First-principles data

Rb2Nb3Cl9 in C2/m was studied in r2SCAN+rVV10, where its elastic constant (C11) equals 35.4 GPa, its elastic constant (C12) equals 20.4 GPa, its elastic constant (C13) equals 8.6 GPa, its elastic constant (C22) equals 19.6 GPa, its elastic constant (C23) equals 5.9 GPa and its elastic constant (C33) equals 34.8 GPa.